First-principles data

We ran DFT-r2SCAN on Ir2RhPt in I4/mmm and found that its density of states within about 0.2 eV of the Fermi level is 1.244 states/eV per atom, its mean Fermi velocity is 4.547 10⁵ m/s, its shear modulus (Hill average) is 170.9 GPa, its Young's modulus (Hill average) is 436.8 GPa, its elastic constant C11 is 515.7 GPa and its elastic constant C12 is 225.5 GPa.
We ran PET-OMAD-S (machine-learned potential) on cubic GeIn in No. 221 and found that its formation energy is 0.19 eV per atom.
We ran DFT-HSE06 on Bi2O2Te in I4/mmm and found that its calculated band gap is 0.35 eV.
We ran DFT-r2SCAN on γ-MoC in P-6m2 and found that its volume is 10.4 Å³ per atom.
When orthorhombic LiBeSb (lithium beryllium antimonide) in No. 62 is calculated with a fit to the RPA's screening (on r2SCAN's bands), the inverse range of the screening is 1.18 Å⁻¹.
When monoclinic Li2Ba2BeSi5O14 in No. 9 is calculated with DFT-r2SCAN, the density is 3.78 g/cm³, the energy above competing phases is 22 meV/atom and the cohesive energy is 6.13 eV/atom.
When K2HgSnSe4 in I-42m is calculated with r2SCAN+rVV10, the change of the mean refractive index with pressure is 44.42 10⁻³ per GPa, the largest stress-optic coefficient is 36.94 per TPa, the largest acousto-optic figure of merit for longitudinal sound is 73.16 10⁻¹⁵ s³/kg and the largest Brillouin figure n⁷p²/ρv is 1241 10⁻⁹ m² s/kg.
We ran DFT-HSE06 on Bi2Sn5I10 in P-3m1 and found that its calculated least direct gap is 0.81 eV.